Simulation summary

IrAl2 (space group Pnma) was studied in r²SCAN, where its cell volume (12 atoms) equals 177.0 Å³ and its volume per atom equals 14.75 Å³.
Within GGA-PBEsol, TiSiSb2O (space group Cm) is found to have a cell volume (Z = 2) of 208.4 Å³.
cadmium selenide (space group P42/mnm, #136) was studied in WC, where its cell volume (Z = 4) equals 242.2 Å³.
Within r2SCAN+U, dichromium pentoxide (space group Pnma, #62) is found to have a cell volume of 352.0 Å³ and a number of atoms in the cell of 28.
tin monoselenide (space group P63mc, #186) was studied in optPBE-vdW, where its cell volume (8 atoms) equals 248.1 Å³ and its volume per atom equals 31.01 Å³.
Within rev-vdW-DF2, PtWSe2Te2 (space group Pm) is found to have a cell volume (Z = 1) of 143.5 Å³ and a volume per atom of 23.91 Å³.
Within MACE-MPA-0 (machine-learned potential), BiGe2Sb3Te8 (space group Cm, #8) is found to have a cell volume of 957.8 Å³ and a number of formula units Z of 2.
BaFe4O7 (space group P63/m, #176) was studied in GGA-PBEsol (remark: not the ground state; doubtful), where its cell volume (24 atoms) equals 291.6 Å³.
YLu5WO12 (space group P1) was studied in PET-OMAD-S (machine-learned potential), where its cell volume equals 246.6 Å³, its number of atoms in the cell equals 19 and its volume per atom equals 12.98 Å³.
H2Na2TeZn (space group Cmc21, #36) was studied in r2SCAN+rVV10, where its cell volume equals 420.2 Å³ and its number of atoms in the cell equals 24.
Within GGA-PBEsol, ClI3K4 (space group Pm-3m, #221) is found to have a cell volume of 324.7 Å³ and a number of formula units Z of 1.
Ba3O12Sc2Te2 (space group P-6m2, #187) was studied in r²SCAN, where its cell volume equals 294.5 Å³ and its number of formula units Z equals 1.
Within GGA-PBEsol, Au2InPr (space group Fm-3m, #225) is found to have a cell volume of 350.7 Å³ and a number of atoms in the cell of 16.
SnGeS2Se2 (space group P2/m) was studied in PBE+D3(BJ), where its cell volume equals 133.2 Å³ and its number of atoms in the cell equals 6.
Within r²SCAN, CeIn5Ir (space group P4/mmm, #123) is found to have a cell volume (Z = 1) of 165.7 Å³.
Within GGA-PBEsol, La2Pd4Pt2Al (space group C2/m) is found to have a cell volume (18 atoms) of 332.9 Å³.
Within EAM (force field), MoTa14W (space group Cmmm, #65) is found to have a cell volume (32 atoms) of 565.5 Å³.
Within r²SCAN, Cd3Ga2HgY3 (space group P-62m, #189) is found to have a cell volume (9 atoms) of 204.3 Å³.
Within GFN1-xTB (tight binding), Ag8S (space group F-43m) is found to have a cell volume of 757.6 Å³, a number of atoms in the cell of 36 and a volume per atom of 21.04 Å³.
Within r2SCAN+rVV10, Ag3SiTe4 (space group I-42m) is found to have a cell volume of 479.2 Å³ and a number of formula units Z of 2.
RhPdAuIn2 (space group Pmc21) was studied in r2SCAN+rVV10, where its cell volume (Z = 4) equals 338.2 Å³ and its volume per atom equals 16.91 Å³.
TiSi2-type Al2Ru was studied in GGA-PBEsol, where its cell volume equals 328.8 Å³ and its number of formula units Z equals 8.
RbNaMg3O4 (space group Cm) was studied in r²SCAN, where its cell volume (18 atoms) equals 248.9 Å³.
Within HSE06, α-AsRh2 is found to have a cell volume (Z = 4) of 180.9 Å³ and a volume per atom of 15.07 Å³.
Cu4InPd (space group F-43m, #216) was studied in SevenNet-0 (machine-learned potential), where its cell volume equals 334.4 Å³ and its number of atoms in the cell equals 24.
CGe8Si (space group R3m, #160) was studied in HISS, where its cell volume (hexagonal axes) equals 599.7 Å³ and its number of formula units Z equals 3.
Cd4ZnS5 (space group Imm2) was studied in GGA-PBE, where its cell volume equals 494.8 Å³ and its number of atoms in the cell equals 20.
HfRuSn (space group F-43m, #216) was studied in SCAN, where its cell volume equals 246.8 Å³, its number of atoms in the cell equals 12 and its volume per atom equals 20.57 Å³.
Within r²SCAN, Mo6Ta (space group R-3, #148) is found to have a cell volume (hexagonal axes, 21 atoms) of 334.5 Å³.
Mn10B4GaGe (space group I422) was studied in r²SCAN, where its cell volume (32 atoms) equals 345.2 Å³.
Within r²SCAN, monoclinic lutetia is found to have a cell volume of 385.5 Å³ and a number of formula units Z of 6.
Pd2SiY (space group Pnma, #62) was studied in MACE-MPA-0 (machine-learned potential), where its cell volume equals 284.1 Å³ and its number of atoms in the cell equals 16.